Calculated properties

HfO2 [Pca2_1, #29], scandium–titanium complex (ScHf–TiHf) by r²SCAN (remark: some electrons of Sc_Hf–Ti_Hf(-6) may be the host's own; Sc_Hf–Ti_Hf(-6) may not be converged) => ε(3−/6−) − E_v 5.14 eV
Mg2Pt3O8 [R-3m, #166] by HSE06 => calculated minimum vertical gap between the valence and conduction bands 3.57 eV
Ca3ScAg4 [P4/mmm, #123] by r²SCAN (remark: metallic, and in good metals electrons carry most of the heat) => ratio of bulk to shear moduli (K/G) 2.51, speed of sound (longitudinal) 3.74 km s⁻¹, S-wave velocity V_S 1.91 km s⁻¹, Debye-averaged speed of sound 2.14 km s⁻¹, θ_D 222 K, lower limit of lattice thermal conductivity 0.51 W/mK
CaGe2P2 [R-3m, #166] by r²SCAN+rVV10 => exfoliation energy 43.0 meV Å⁻², layer exfoliation energy (ΔE_exf) 108 meV/atom, single-layer ionization energy (IE) 4.95 eV, electron affinity (EA) of a single layer 3.80 eV
Co2NiGa [F-43m] by PBEsol+SOC => DOS within ~0.2 eV of E_F 1.594 states/eV per atom, highest spin moment of any atom 1.553 μB, largest single-atom μ_orb (magnitude) 0.114 μB
BaMgPd2 [Pmmn, #59] by r²SCAN => zz component of the Ba electric-field-gradient tensor in its principal axis system -9.51 ×10²¹ V/m², Ba quadrupolar asymmetry parameter η_Q 0.62, abs(C_Q) for Ba 54.3 MHz, highest pure quadrupole resonance frequency of barium 28.8 MHz, zz component of the Mg electric-field-gradient tensor in its principal axis system 1.99 ×10²¹ V/m², Mg quadrupolar asymmetry parameter η_Q 0.21
Ba3Pt4Sb4 [Immm, #71] by r²SCAN+rVV10 => absorption cross section per unit volume of a small sphere in water from 400 to 700 nm 23 μm²/μm³, absorption cross section per unit volume of a small sphere in water from 700 to 1350 nm 7.1 μm²/μm³
Ba2Cu2Cd2S5 [C2/m, #12], cadmium antisite on the barium site (CdBa), at the defect's most favorable μ limit by r²SCAN with HSE06 band edges => defect formation energy at the valence band maximum (q = +2) 1.84 eV, defect formation energy at the valence band maximum (q = +1) 0.98 eV, defect formation energy at the valence band maximum (q = 0) 1.17 eV, defect formation energy at the valence band maximum (q = -1) 2.80 eV, defect formation energy at the valence band maximum (q = -2) 4.63 eV
Mg2Hf2CuAgZn2 [P-4m2, #115] by LDA => calculated band gap 0.00 eV
NbOBrI2 [C2/m, #12], biaxially strained by +1% in the (010) plane by r²SCAN+D3(BJ) => cell parameter a 14.28 angstrom, b lattice parameter 3.847 angstrom, c 12.33 angstrom, theoretical density 4.903 g cm⁻³, mean distance to the closest neighbouring atom 2.377 angstrom, shortest Nb nearest-neighbour distance 1.928 angstrom
Lu(IO3)3 [P2_1/c, #14] by r²SCAN => energy above the ground-state hull 0.0 meV/atom, cohesive energy of the solid 3.63 eV/atom, theoretical density 5.88 g cm⁻³, DFT+SOC formation energy -1.019 eV/atom [experiment: Lu(IO3)3 (phase not stated): density = 6.12 g/cm³ (calculated X-ray density), formation enthalpy = -1339 kJ/mol, or -1.068 eV/atom (298.15 K)]
Ba2CeReO6 [C2/m, #12] by r²SCAN+U => effective mass of electrons normal to the (100) plane 6.8 m0, electron effective mass along [001] 13 m0, electron effective mass along the b axis 13 m0
HgZn3SeTe3 [R3m, #160], with the lattice vectors of HgZn3STe3 by SevenNet-l3i5 (machine-learned potential) => frequency of the lowest Γ-point optical mode (negative values denote imaginary frequencies) 20.04 cm⁻¹
KPu2SnBr8 [P2/m, #10] by r²SCAN+rVV10 => local magnetic moment on Pu 5.19 μB
α-FeP4 [P21/c], N on P's site, site 4e at 0.35 0.11 0.15 by r²SCAN with HSE06 band edges => zero-phonon transition energy for electron capture by the q = +1 defect 1.46 eV, E_rel (e⁻ capture at q = +1) 0.40 eV, ⟨ħω⟩ (e⁻ capture, initial q = +1) 37 meV, lower bound on the Huang–Rhys factor S for electron capture in charge state +1 10.7, classical electron capture barrier ΔE_b (initial charge +1) 0.70 eV, vertical emission energy for radiative electron capture by the +1 state 1.06 eV
Y4Al2O9 [P21/c], at 600 K by r²SCAN => a-axis lattice thermal conductivity of a single 100 nm grain 2.0 W/mK, lattice thermal conductivity κ_L of an individual 100 nm crystallite along the b axis 1.7 W/mK, κ_L ∥ c (within one 100 nm grain) 1.6 W/mK